## YCuSe2 (space group No. 12), arsenic on the selenium site, 4i site at (0.38, 0, 0.71), under the growth conditions most favorable for the defect
r2SCAN with HSE06 band edges results
formation energy with Fermi level at valence band top (charge 0): 1.94 eV
formation energy with Fermi level at valence band top (charge -1): 2.05 eV

## CdAlSbS (space group No. 160), sulfur on the antimony site, at the chemical potential limit most favorable to the defect
r2SCAN+rVV10 with HSE06 band edges results
formation energy with Fermi level at valence band top (charge +1): 0.09 eV
formation energy with Fermi level at valence band top (charge 0): 1.11 eV

## stannite silver zinc tin sulfide, missing tin atom, at the chemical potential limit most favorable to the defect
r2SCAN with HSE06 band edges results
remark: further charges may be stable
formation energy with Fermi level at valence band top (charge +2): 1.31 eV
formation energy with Fermi level at valence band top (charge +1): 2.35 eV
formation energy with Fermi level at valence band top (charge 0): 2.62 eV
formation energy with Fermi level at valence band top (charge -1): 3.14 eV
formation energy with Fermi level at valence band top (charge -2): 4.23 eV

## strontium pyrovanadate (Sr2V2O7) (space group No. 12), europium on the strontium site, at the chemical potential limit most favorable to the defect
r2SCAN with HSE06 band edges results
formation energy with Fermi level at valence band top (charge +2): -2.06 eV
formation energy with Fermi level at valence band top (charge +1): -2.48 eV
formation energy with Fermi level at valence band top (charge 0): 0.38 eV

## γ-Sr2GeSe4, interstitial strontium, at the chemical potential limit most favorable to the defect
r2SCAN+rVV10 with HSE06 band edges results
remark: further charges may be stable
formation energy with Fermi level at valence band top (charge +2): -1.17 eV

## 2H-WS2 (space group P63/mmc), interstitial Cl, in the growth that favours it most
r2SCAN+rVV10 with HSE06 band edges results
formation energy with Fermi level at valence band top (charge +1): 3.74 eV
formation energy with Fermi level at valence band top (charge -1): 4.55 eV

## CuMg2GaSe4 (space group I-42m), F on Se's site, in the growth that favours it most
r2SCAN with HSE06 band edges results
formation energy with Fermi level at valence band top (charge +1): 0.46 eV
formation energy with Fermi level at valence band top (charge -1): 3.55 eV
formation energy with Fermi level at valence band top (charge -2): 6.74 eV

## CuPt-type InGaP2, interstitial phosphorus, at the chemical potential limit most favorable to the defect
r2SCAN with HSE06 band edges results
formation energy with Fermi level at valence band top (charge +1): 2.08 eV
formation energy with Fermi level at valence band top (charge 0): 2.66 eV
formation energy with Fermi level at valence band top (charge -1): 3.74 eV